Simulation summary

When CrRu5Si4 in P4/mmm is calculated with r2SCAN, the shortest Ru–Si bond length is 2.45 angstrom and the shortest Cr–Ru bond length is 2.66 angstrom. We ran r2SCAN on Dy3Zn11 in Immm, No. 71 and found that its shortest Zn–Zn bond length is 2.45 angstrom and its shortest Dy–Zn bond length is 3.01 angstrom. We ran r2SCAN on BaAu4Sn4 in C2/m and found that its shortest Au–Sn bond length is 2.71 angstrom and its shortest Ba–Au bond length is 3.52 angstrom. We ran r²SCAN+rVV10 on Fr2In2As2O in C2/m and found that its shortest In–O bond length is 2.08 angstrom, its shortest In–As bond length is 2.68 angstrom and its shortest Fr–O bond length is 3.30 angstrom. We ran r2SCAN on ZnGeAsP in R3m and found that its shortest Ge–P bond length is 2.27 angstrom, its shortest Zn–P bond length is 2.32 angstrom and its shortest Ge–As bond length is 2.50 angstrom. We ran r²SCAN+U on PuTa4O11 in P6322, No. 182 and found that its shortest Ta–O bond length is 1.97 angstrom and its shortest Pu–O bond length is 2.47 angstrom. When PbCr5S8 in C2/m, No. 12 is calculated with r2SCAN, the shortest Cr–S bond length is 2.35 angstrom and the shortest Pb–S bond length is 2.96 angstrom. When Y2Ni3Ge4 in Cmce, No. 64 is calculated with r2SCAN, the shortest Ni–Ge bond length is 2.39 angstrom and the shortest Y–Ge bond length is 2.94 angstrom. We ran r2SCAN on Y5Co in C2/m, No. 12 and found that its shortest Y–Co bond length is 2.88 angstrom and its shortest Y–Y bond length is 3.35 angstrom. We ran r²SCAN+rVV10 on Tl5Se2I in I4/mcm, No. 140 and found that its shortest Tl–Se bond length is 3.05 angstrom and its shortest Tl–I bond length is 3.38 angstrom. We ran r²SCAN+rVV10 on Y2SiAt2 in R-3m, No. 166 and found that its shortest Y–Si bond length is 2.89 angstrom and its shortest Y–At bond length is 3.24 angstrom. We ran r2SCAN on SrPt2Ga2 in I4/mmm, No. 139 and found that its shortest Pt–Ga bond length is 2.52 angstrom and its shortest Sr–Ga bond length is 3.27 angstrom.